BaCu4P2 (C2/m) / PET-OMat-S (machine-learned potential) / formation energy: -0.43 eV/atom
CaO8Tc2 (P-3m1) / r²SCAN+rVV10 / energy separation ΔE to the next valence band: 0.00 eV
Na3S4U (P2/c) / r2SCAN / formation energy: -1.60 eV/atom
K3O3PSe (P21/m) / r2SCAN / energy separation ΔE to the next valence band: 0.03 eV